Simulation summary

YPd3Ag2 (Cmmm, #65) by r²SCAN => energy above hull 72 meV/atom, cohesive energy 4.21 eV/atom, states at Fermi level 0.27 per eV per atom, unenhanced Sommerfeld coefficient 3.84 mJ/(mol K²), density 9.98 g/cm³
Mg2AgIn (P4/mmm, #123) by r²SCAN => energy above hull 16 meV/atom, cohesive energy 2.33 eV/atom, states at Fermi level 0.31 per eV per atom, unenhanced Sommerfeld coefficient 2.88 mJ/(mol K²), density 5.54 g/cm³